- KCu4As2 (R-3m): r2SCAN total spin moment 0.00 μB per formula unit
- Li4Nb2O5 (Pmm2): r2SCAN total spin moment 0.00 μB per formula unit
- CdCoO2 (R-3m): PBE (remark: other calculations of this phase find no net moment) total spin moment 3.03 μB per formula unit
- Ac2Hg3Ga4Sn (P-4m2): r2SCAN total spin moment 0.00 μB per formula unit
- NaCu3O4 (Pm-3n): r2SCAN (remark: the magnetic order is undecided) total spin moment 0.00 μB per formula unit
- GaCrO3 (R-3): r²SCAN+U total spin moment 0.00 μB per formula unit
- silver tin diselenide (R-3m): PBE total spin moment 0.00 μB per formula unit
- Ag2CrF8 (P-1): r2SCAN total spin moment 0.00 μB per formula unit